GFN1-xTB (tight binding) gives Al₂AsP in P4̄m2 a unit cell volume of 85.74 Å³, a number of formula units Z of 1 and a volume per atom of 21.44 Å³.